Simulation summary

Compound	Symmetry	Functional	Result
(NO2)RuF6	Cmmm, No. 65	r2SCAN+rVV10	heat of formation -1.47 eV per atom
SrY2Mg3	P4/mmm, No. 123	r²SCAN	bare conduction-electron plasma energy E_p 3.16 eV; smallest principal value of unscreened ħω_p 2.42 eV; lowest bulk plasmon energy 10.45 eV; −ε′/ε″ (633 nm) 0.26; α_s (opaque sample) 42 %; light transmittance τ_v of a 10 nm layer 34 %